Within r2SCAN meta-GGA, ZnSbP (#92) is found to have a bulk elastic modulus of 58 GPa. Within r2SCAN meta-GGA, ScMo (#74) is found to have a bulk elastic modulus of 107 GPa. Within r2SCAN meta-GGA, ZnAl₁₄Si (#38) is found to have a bulk elastic modulus of 90 GPa. Ni₄RuTa₃Te₄ (#10) was studied in r2SCAN+rVV10, where its bulk elastic modulus equals 61 GPa.